Computed values

Y$_2$Se$_2$S in Immm, at a temperature of 300 K by r2SCAN+rVV10 → median speed of heat-carrying phonons along the lowest-κ direction 1.8 km/s, median lifetime of phonons carrying heat along the worst-conducting direction 34 ps